## TlIrTe2 [P-3m1]
r2SCAN+rVV10 results
unit cell volume: 109.0 Å³
number of atoms in the cell: 4
volume per atom: 27.24 Å³